{"compound": "SnFeMn", "space_group": "P-3m1", "method": "r²SCAN", "cell volume [Å³]": 93.54, "number of formula units Z": 2}
{"compound": "φ-In2Ag", "space_group": "I4/mcm", "method": "GGA-PBEsol", "conventional cell volume [Å³]": 261.5, "number of atoms in the cell": 12, "volume per atom [Å³]": 21.79}